DFT results

At the PBEsol level, Zn8SeTe7 [P-42m] shows a lowest ω_opt(Γ) (< 0 if imaginary) of 47.36 1/cm.

According to r2SCAN, CaPbCdO2Br2 [Cm] has a lowest ω_opt(Γ) (< 0 if imaginary) of 47.79 1/cm.

At the r2SCAN level, RbPtO6Cl [P312] shows a lowest ω_opt(Γ) (< 0 if imaginary) of 66.92 1/cm, an orientationally averaged electronic relative permittivity ε_r,∞ of 4.237, an orientationally averaged refractive index in the long-wavelength limit of 2.058 and an optical birefringence (extraordinary minus ordinary) of -0.671.

According to SOGGA, CsPH2 [Imm2] has a lowest ω_opt(Γ) (< 0 if imaginary) of 78.30 1/cm.

At the r2SCAN level, wurtzite-derived Mg2PN3 (+1% uniaxial deformation along [001]) shows a lowest ω_opt(Γ) (< 0 if imaginary) of 237.4 1/cm, an orientationally averaged electronic relative permittivity ε_r,∞ of 3.973 and an orientationally averaged refractive index in the long-wavelength limit of 1.993.

At the r2SCAN level, yttrium indium gallium nitride (Y2In2GaN5) [R-3m] shows a lowest ω_opt(Γ) (< 0 if imaginary) of 54.37 1/cm.

According to HSE12, ZrMo2SiC4 [P3m1] has a lowest ω_opt(Γ) (< 0 if imaginary) of 84.77 1/cm.

According to SevenNet-l3i5 (machine-learned potential), Sn2GeSi9 [P3m1] (ε = +2.4% along [0001], all other strain components zero) has a lowest ω_opt(Γ) (< 0 if imaginary) of 38.32 1/cm.

At the PBEsol level, VMo2W3 [P4/mmm] (on the lattice of VNb2W3) shows a lowest ω_opt(Γ) (< 0 if imaginary) of 87.98 1/cm.

According to PBEsol, the Sc-Zr-Co-Zn compound ScZrCoZn [P4mm] has a lowest ω_opt(Γ) (< 0 if imaginary) of 124.5 1/cm.

According to SOGGA11, LiAg2SbS4 [I-4] has a lowest ω_opt(Γ) (< 0 if imaginary) of 40.04 1/cm.

According to r2SCAN, InGa3PAs3 [R3m] (+2% uniaxial strain along [1-100]) has a lowest ω_opt(Γ) (< 0 if imaginary) of 43.79 1/cm.